Calculated properties

* cubic FrKGaAgCl₆ (F4̄3m, #216): SCAN average volume per atom 26.4 Å3/atom
* orthorhombic SrCa₅Zn₆ (Cmmm, #65): PET-OMat-S (machine-learned potential) average volume per atom 25.9 Å3/atom